| Formula | Space group | Method | Electron band mass [m_0] |
|---|---|---|---|
| GaSBr | Pmn21, no. 31 | r2SCAN+rVV10 | 0.38 |